{"formula": "CsFeH3CP2O10", "sg": "P21/c", "xc": "r2SCAN+U+rVV10", "number of electrons in occupied 2p states per C atom": 1.8, "centroid of the occupied C 2p PDOS (E_VBM = 0) [eV]": -6.28, "number of electrons in occupied 3p states per P atom": 1.1, "centroid of the occupied P 3p PDOS (E_VBM = 0) [eV]": -5.37, "number of electrons in occupied 2p states per O atom": 5.0, "centroid of the occupied O 2p PDOS (E_VBM = 0) [eV]": -3.15}
{"formula": "rhombohedral La2PdAl3", "sg": "R-3m", "xc": "DFT (r2SCAN)", "number of electrons in occupied 5d states per La atom": 2.4, "centre of gravity of the occupied La 5d states with respect to the Fermi energy [eV]": -2.15, "number of electrons in occupied 4f states per La atom": 0.2, "centre of gravity of the occupied La 4f states with respect to the Fermi energy [eV]": -1.45, "number of electrons in occupied 4d states per Pd atom": 9.2, "centre of gravity of the occupied Pd 4d states with respect to the Fermi energy [eV]": -3.27}
{"formula": "triclinic C14H10BrF3O4", "sg": "P-1", "xc": "r2SCAN+rVV10", "number of electrons in occupied 2p states per C atom": 2.6, "centroid of the occupied C 2p PDOS (E_VBM = 0) [eV]": -5.03, "number of electrons in occupied 1s states per H atom": 0.7, "centroid of the occupied H 1s PDOS (E_VBM = 0) [eV]": -5.04, "number of electrons in occupied 2p states per O atom": 4.4, "centroid of the occupied O 2p PDOS (E_VBM = 0) [eV]": -3.96}
{"formula": "La2PtAuGe4", "sg": "Amm2", "xc": "DFT (r2SCAN)", "number of electrons in occupied 5d states per La atom": 2.1, "centre of gravity of the occupied La 5d states with respect to the Fermi energy [eV]": -2.69, "number of electrons in occupied 4f states per La atom": 0.2, "centre of gravity of the occupied La 4f states with respect to the Fermi energy [eV]": -1.83, "number of electrons in occupied 5d states per Pt atom": 8.9, "centre of gravity of the occupied Pt 5d states with respect to the Fermi energy [eV]": -4.18}
{"formula": "orthorhombic NaLiB4O7", "sg": "Fdd2", "xc": "DFT (r2SCAN)", "number of electrons in occupied 2p states per B atom": 1.1, "centroid of the occupied B 2p PDOS (E_VBM = 0) [eV]": -5.04, "number of electrons in occupied 2p states per O atom": 4.9, "centroid of the occupied O 2p PDOS (E_VBM = 0) [eV]": -3.00}
{"formula": "trigonal RbHgIrF6", "sg": "P312", "xc": "DFT (r2SCAN)", "number of electrons in occupied 4p states per Rb atom": 6.0, "centroid of the occupied Rb 4p PDOS (E_VBM = 0) [eV]": -9.73, "number of electrons in occupied 5d states per Hg atom": 9.9, "centroid of the occupied Hg 5d PDOS (E_VBM = 0) [eV]": -5.97, "number of electrons in occupied 5d states per Ir atom": 6.8, "centroid of the occupied Ir 5d PDOS (E_VBM = 0) [eV]": -1.92}
{"formula": "RbCo2PdBr8", "sg": "P-1", "xc": "r2SCAN+U+rVV10", "number of electrons in occupied 4p states per Rb atom": 6.0, "centroid of the occupied Rb 4p PDOS (E_VBM = 0) [eV]": -9.99, "number of electrons in occupied 3d states per Co atom": 7.3, "centroid of the occupied Co 3d PDOS (E_VBM = 0) [eV]": -3.82, "number of electrons in occupied 4d states per Pd atom": 8.7, "centroid of the occupied Pd 4d PDOS (E_VBM = 0) [eV]": -3.32}
{"formula": "BaCu4SbP2", "sg": "P4/mmm", "xc": "DFT (r2SCAN)", "number of electrons in occupied 5p states per Ba atom": 6.0, "centre of gravity of the occupied Ba 5p states with respect to the Fermi energy [eV]": -13.56, "number of electrons in occupied 3d states per Cu atom": 9.7, "centre of gravity of the occupied Cu 3d states with respect to the Fermi energy [eV]": -3.24, "number of electrons in occupied 5s states per Sb atom": 1.7, "centre of gravity of the occupied Sb 5s states with respect to the Fermi energy [eV]": -9.73}
{"formula": "tetragonal In5GaBi", "sg": "P4/mmm", "xc": "DFT (r2SCAN)", "number of electrons in occupied 5s states per In atom": 1.3, "centre of gravity of the occupied In 5s states with respect to the Fermi energy [eV]": -4.66, "number of electrons in occupied 5p states per In atom": 1.7, "centre of gravity of the occupied In 5p states with respect to the Fermi energy [eV]": -3.57, "number of electrons in occupied 4s states per Ga atom": 1.2, "centre of gravity of the occupied Ga 4s states with respect to the Fermi energy [eV]": -5.98}
{"formula": "monoclinic Zr2NiGe", "sg": "P21/m", "xc": "DFT (r2SCAN)", "number of electrons in occupied 4p states per Ge atom": 3.2, "centre of gravity of the occupied Ge 4p states with respect to the Fermi energy [eV]": -2.89}
{"formula": "monoclinic La2ZnRuO6", "sg": "P21/m", "xc": "DFT (r2SCAN)", "number of electrons in occupied 5d states per La atom": 1.2, "centroid of the occupied La 5d PDOS (E_VBM = 0) [eV]": -4.03, "number of electrons in occupied 4f states per La atom": 0.2, "centroid of the occupied La 4f PDOS (E_VBM = 0) [eV]": -2.99, "number of electrons in occupied 3d states per Zn atom": 9.9, "centroid of the occupied Zn 3d PDOS (E_VBM = 0) [eV]": -5.40}
{"formula": "tetragonal Ba2Mg4AlGe3", "sg": "P-4m2", "xc": "DFT (r2SCAN)", "number of electrons in occupied 4p states per Ge atom": 4.1, "centre of gravity of the occupied Ge 4p states with respect to the Fermi energy [eV]": -1.76}
{"formula": "MoPt14Cu", "sg": "P4/mmm", "xc": "DFT (r2SCAN)", "number of electrons in occupied 4d states per Mo atom": 5.0, "centre of gravity of the occupied Mo 4d states with respect to the Fermi energy [eV]": -3.60, "number of electrons in occupied 5d states per Pt atom": 8.9, "centre of gravity of the occupied Pt 5d states with respect to the Fermi energy [eV]": -3.51, "number of electrons in occupied 3d states per Cu atom": 9.7, "centre of gravity of the occupied Cu 3d states with respect to the Fermi energy [eV]": -2.19}
{"formula": "tetragonal YTaIr2Al", "sg": "I-4m2", "xc": "DFT (r2SCAN)", "number of electrons in occupied 4d states per Y atom": 1.9, "centre of gravity of the occupied Y 4d states with respect to the Fermi energy [eV]": -2.68, "number of electrons in occupied 5d states per Ta atom": 3.9, "centre of gravity of the occupied Ta 5d states with respect to the Fermi energy [eV]": -3.01, "number of electrons in occupied 5d states per Ir atom": 8.0, "centre of gravity of the occupied Ir 5d states with respect to the Fermi energy [eV]": -3.37}
{"formula": "Y4Ga2O9", "sg": "Pbcn", "xc": "DFT (r2SCAN)", "number of electrons in occupied 4d states per Y atom": 1.1, "centroid of the occupied Y 4d PDOS (E_VBM = 0) [eV]": -2.04, "number of electrons in occupied 4s states per Ga atom": 0.5, "centroid of the occupied Ga 4s PDOS (E_VBM = 0) [eV]": -5.31, "number of electrons in occupied 4p states per Ga atom": 0.8, "centroid of the occupied Ga 4p PDOS (E_VBM = 0) [eV]": -3.17}
{"formula": "rhombohedral LiTl2V3F12", "sg": "R-3m", "xc": "r2SCAN+U", "number of electrons in occupied 2p states per F atom": 5.6, "centroid of the occupied F 2p PDOS (E_VBM = 0) [eV]": -5.15}